SmN [Fm$\bar{3}$m] by r2SCAN meta-GGA → bulk over shear modulus 1.39, longitudinal sound speed 6.05 km/s, transverse sound speed 3.67 km/s, mean sound speed 4.05 km/s, Debye temperature 477 K, minimum lattice thermal conductivity 1.2 W/(m K)
SrMg$_{5}$In$_{6}$ [Cmmm] by r2SCAN meta-GGA (remark: metallic, and in good metals electrons carry most of the heat) → bulk over shear modulus 2.27, longitudinal sound speed 3.61 km/s, transverse sound speed 1.90 km/s, mean sound speed 2.12 km/s, Debye temperature 218 K, minimum lattice thermal conductivity 0.49 W/(m K)